Calculated properties

DFT (r2SCAN) predicts that trigonal VMo2Si3C6 in P3m1, #156 (uniaxial [1-100] strain of +3%) has an a of 3.190 Å, a unit cell dimension c of 15.87 Å, a density of 4.832 g/cm3, an average nearest-neighbor distance ⟨dNN⟩ of 1.923 Å, a d_min(Si–first shell) of 1.894 Å and a d_max from Si to its first coordination shell of 1.941 Å.
DFT (PBEsol) predicts that orthorhombic ordered Hg0.5Zn0.5Se0.5Te0.5 in Pmn21, #31 (uniaxial [100] strain of -1%) has a V/N of 28 Å³ per atom.
DFT (r2SCAN) predicts that orthorhombic BaNi2Zn3 in Cmcm, #63 has a width of the energy range where the principal components of Re ε differ in sign of 0.00 eV and an avg. Im ε_inter for λ from 800 to 2500 nm of 48.
DFT (r2SCAN) predicts that trigonal HgZrTeO6 in P-31c, #163 has a 5p orbital population per Te atom (occupied states) of 1.2, a Te 5p-band center vs. VBM (occupied states) of -5.35 eV, a 2p orbital population per O atom (occupied states) of 5.0 and an O 2p-band center vs. VBM (occupied states) of -2.42 eV.
DFT (r2SCAN) predicts that tetragonal ScCuAg in P4/mmm, #123 has a g(EF) of 0.35 per eV per atom.
hybrid DFT (HSE06) gives monoclinic Sc6NiRu2Ir3 in C2/m, #12 (uniaxial [010] strain of +1%) a mean density of states in a window of roughly ±0.4 eV centred on EF of 0.275 states/eV per atom, an elastic strain energy of 1.216 meV per atom and a uniaxial tensile stress (negative in compression) of 2.349 GPa.
DFT (r2SCAN) gives monoclinic Sr2La2MgRu3O12 in P21/c, #14 a main component Vzz of the EFG tensor at Sr of -4.05 ×10²¹ V/m², an asymmetry parameter of the electric field gradient at Sr of 0.70, a modulus of the strontium nuclear quadrupole coupling e²Qq/h of 29.9 MHz, a highest pure quadrupole resonance frequency of strontium of 4.78 MHz, a main component Vzz of the EFG tensor at La of 11.9 ×10²¹ V/m² and an asymmetry parameter of the electric field gradient at La of 0.77.
r2SCAN with HSE06 band edges gives Sb on Sn's site in Ag2BeSnS4 in I-4 an unpaired-spin count for q = +1 of 0.00, an unpaired-spin count for q = 0 of 1 and an unpaired-spin count for q = -1 of 0.00.
DFT (PBEsol) gives cubic Co4CuIn in F-43m, #216 (tetrahedral magnetic structure) a computed energy band gap of 0.0 eV.
DFT (PBEsol) gives rhombohedral Cs5AuAs2 in R-3m, #166 a V/N of 38 Å³ per atom.
HSE06+D3 gives N2O in Pnma (at 4 GPa) a V/N of 12 Å³ per atom.
hybrid DFT (HSE06) predicts that tetragonal Mn2VO6 in P42/mnm, #136 has a computed energy band gap of 1.2 eV.